Calculations on Sr5CaZn4 (space group P4/mmm) with LDA yield a volume of the conventional unit cell (10 atoms) of 293.6 Å³.
With vdW-DF-C09, we obtain for Ag9Pd5 (space group #156) a volume of the conventional unit cell of 223.5 Å³ and a number of atoms in the cell of 14.
Calculations on Cd2SSnTe2 (space group #44) with r²SCAN yield a volume of the conventional unit cell of 322.9 Å³ and a number of atoms in the cell of 12.
Calculations on monoclinic NaOH (space group P21/m) with SevenNet-l3i5 (machine-learned potential) (remark: doubtful) yield a volume of the conventional unit cell (6 atoms) of 68.10 Å³.
With r²SCAN, we obtain for Ba2Ge2Bi (space group P63/mmc) a volume of the conventional unit cell of 335.9 Å³ and a number of atoms in the cell of 10.
Calculations on CdSnAs2 (space group Pna21) with r²SCAN+rVV10 yield a volume of the conventional unit cell of 447.5 Å³, a number of atoms in the cell of 16 and a volume per atom of 27.97 Å³.
With BEEF-vdW, we obtain for Al2Ti (space group #194) a volume of the conventional unit cell (12 atoms) of 191.8 Å³ and a volume per atom of 15.98 Å³.
With optB86b-vdW, we obtain for monoclinic chromium(III) chloride a volume of the conventional unit cell of 354.2 Å³, a number of formula units Z of 4 and a volume per atom of 22.14 Å³.